Calculated properties

compound & symmetry & case & theory & result \\
\hline
Cs$_{2}$SrV$_{4}$O$_{12}$ (cesium strontium vanadium oxide) & P4/mmm & (001) facet, terminated by half a plane of Cs$_{2}$Sr, with 4 O beneath, from the bulk band edges & HSE & E$_{vac}$ − E$_{VBM}$ 6.78 eV \\
Sr2ScO3Cl & P4/nmm & - & r²SCAN & hole effective mass in the ab plane 1.2 m0 \\